Calculated properties

monoclinic P₈Cl (C2/m) by r2SCAN+rVV10 -> volumetric mass density 2.48 g/cm^3, formation energy ΔEcp relative to the most competing phases 23 meV per atom, E_coh per atom 3.41 eV atom⁻¹